CoNi in P6̄m2, hexagonal was studied in MEAM (force field), where its unit cell volume (Z = 1) equals 22.03 Å³.
HfO₆Sr₂Zr in P4mm, tetragonal was studied in MACE-MPA-0 (machine-learned potential), where its conventional cell volume equals 145.7 Å³ and its number of formula units Z equals 1.
MoS₆W₂ in Cm, monoclinic was studied in MACE-MPA-0+D3(BJ) (machine-learned potential), where its volume of the unit cell (Z = 2) equals 317.1 Å³.
Within PBEsol, Mg₄SSeTe₂ in C2/m, monoclinic is found to have a volume of the conventional unit cell of 354.8 Å³, a number of formula units Z of 2 and a volume per atom of 22.18 Å³.
Within LDA, Pb₂SeTe₂Zn in P3m1, trigonal is found to have a unit cell volume (6 atoms) of 165.3 Å³.
Within PET-MAD-S 1.6 (machine-learned potential), Al₃InP₂Sb₂ in Cm, monoclinic is found to have a conventional cell volume (16 atoms) of 415.6 Å³.
Within PBEsol, gamma′-Co₃Ta is found to have a unit cell volume of 46.10 Å³ and a number of formula units Z of 1.
Within optB86b-vdW, Ac₂BiI₂ in R3̄m, rhombohedral is found to have a unit cell volume (hexagonal axes) of 644.7 Å³ and a number of atoms in the cell of 15.